According to r2SCAN, LaAu2 (space group P6/mmm) has a free-carrier plasma frequency of 5.0 eV, a vF,rms of 0.58 ×10⁶ m/s, an ω_log of 5.7 meV, a λ-weighted rms phonon frequency √⟨ω²⟩ of 7.9 meV, a product λ⟨ω²⟩ of electron-phonon coupling strength and mean-square phonon energy of 40 meV² and a phonon energy at which the cumulative electron-phonon coupling λ(ω) reaches half its total of 5.6 meV.
At the PBEsol + spin-orbit coupling level, Ta4WMo (space group P4/mmm) shows an a-axis plasma energy of 7.3 eV and a ħω_p,c of 5.2 eV.
At the r2SCAN level, β-MoGe2 (space group I4/mmm) shows a free-carrier plasma frequency of 2.2 eV, a vF,rms of 0.52 ×10⁶ m/s, a sum of the spin-up and spin-down DOS at the Fermi energy of 0.10 per eV per atom, a λ of 0.11, a transport electron-phonon coupling constant of 0.11 and a phonon energy ħω where cumulative λtr(ω) reaches λtr/2 of 24 meV.
At the PBEsol level, antiperovskite Fe3RhN (space group Pm-3m) shows a Drude plasma energy ħω_p in the majority-spin channel of 4.3 eV, a majority-spin electronic density of states N_↑(EF) of 0.54 per eV per atom, an EPC constant λ (majority spin) of 0.61, a λtr (majority spin) of 0.85, a ħω_p (minority spin) of 2.9 eV and a minority-spin density of states at the Fermi level of 0.62 per eV per atom.
At the r2SCAN level, YRuSi (space group Pnma) shows a free-carrier plasma frequency of 3.0 eV, a vF,rms of 0.27 ×10⁶ m/s, a sum of the spin-up and spin-down DOS at the Fermi energy of 0.80 per eV per atom, a λ of 0.56, a transport electron-phonon coupling constant of 0.56 and a phonon energy ħω where cumulative λtr(ω) reaches λtr/2 of 18 meV.
According to r2SCAN, Sc5MgZn6 (space group Immm) has an a-axis plasma energy of 3.7 eV, an ωp (E ∥ b) of 2.8 eV and a ħω_p,c of 3.8 eV.
According to r2SCAN, BaZn3 (space group Pmmn) has a free-carrier plasma frequency of 4.4 eV, a vF,rms of 0.54 ×10⁶ m/s, a sum of the spin-up and spin-down DOS at the Fermi energy of 0.60 per eV per atom, a λ of 0.74, a transport electron-phonon coupling constant of 0.72 and a phonon energy ħω where cumulative λtr(ω) reaches λtr/2 of 8.4 meV.
At the PBEsol level, EuCo2Si2 (space group I4/mmm) shows a Drude plasma energy ħω_p in the majority-spin channel of 2.2 eV, a majority-spin electronic density of states N_↑(EF) of 0.53 per eV per atom, an EPC constant λ (majority spin) of 0.087, a λtr (majority spin) of 0.091, a ħω_p (minority spin) of 2.8 eV and a minority-spin density of states at the Fermi level of 0.25 per eV per atom.